First-principles data

| Compound | Space group | Case | Method | Result |
|---|---|---|---|---|
| Ce2Rh2Ga | P-1 | - | r2SCAN meta-GGA | magnetic moment 0.00 μB per atom |
| MoSSe | Cm, no. 8 | biaxially strained by +0.75% in the (100) plane | r2SCAN+D3(BJ) | lattice constant a 12.76 Å; lattice constant b 3.261 Å; lattice constant c 5.635 Å; density 5.910 g/cm³; mean distance to the nearest neighbour 2.444 Å; shortest distance from Se to its first shell of neighbours 2.531 Å |
| C12H14ClN4O7Re | P-1, no. 2 | - | r2SCAN+rVV10 | formation energy -0.25 eV per atom |
| Li2CaAl2Ge2 | R-3m | - | r2SCAN meta-GGA | unscreened plasma energy of free electrons 2.22 eV; least unscreened plasma energy over polarisations 1.82 eV; lowest plasmon 14.17 eV; interband onset 0.81 eV; sunlight absorbed by an opaque piece 53 %; daylight through a 10 nm film 16 % |
| La3Au4In4 | Immm, no. 71 | - | r2SCAN meta-GGA | absorption of a small sphere in water (400 to 700 nm) 16 μm²/μm³; absorption of a small sphere in water (700 to 1350 nm) 5.8 μm²/μm³ |
| PbAm2Si2S8 | Cc | - | r2SCAN meta-GGA | mean Bader basin volume (Pb) 25.4 Å³; mean Bader basin volume (Am) 20.7 Å³; mean Bader basin volume (Si) 5.4 Å³; mean Bader basin volume (S) 29.1 Å³ |
| Sc3ZrGe2C2 | P3m1, no. 156 | substitutional Ti on the Sc site (Ti_Sc) (site 1 of 3), 1-in-12 replacement | r2SCAN meta-GGA | density of states within about 0.4 eV of the Fermi level 0.250 states/eV per atom |
| BaMgGeS4 | P21/m, no. 11 | - | HSE06 hybrid DFT | calculated band gap 2.87 eV |
| RbV2Br8 | P-1, no. 2 | - | r2SCAN+U+rVV10 | mean Bader basin volume (Rb) 29.6 Å³; mean Bader basin volume (V) 11.3 Å³; mean Bader basin volume (Br) 40.5 Å³ |
| K2BaPtO4 | I-4m2 | -2% biaxial strain in the (001) plane | r2SCAN meta-GGA | volume 16.9 Å³ per atom |
| RbTbP4O12 | P21/c, no. 14 | - | r2SCAN meta-GGA | electrons per atom (filled shells, Rb 4p) 6.0; band centre from the valence band top (filled shells, Rb 4p) -8.06 eV; electrons per atom (filled shells, Tb 5d) 1.1; band centre from the valence band top (filled shells, Tb 5d) -3.43 eV; electrons per atom (filled shells, P 3p) 1.1; band centre from the valence band top (filled shells, P 3p) -5.40 eV |
| ordered CdS0.8Se0.2 | I4/m, no. 87 | +1% strain applied along the [001] axis | r2SCAN meta-GGA | lattice constant a 8.681 Å; lattice constant c 5.567 Å; density 6.089 g/cm³; mean distance to the nearest neighbour 2.697 Å; shortest distance from S to its first shell of neighbours 2.679 Å; longest distance from S to its first shell of neighbours 2.784 Å |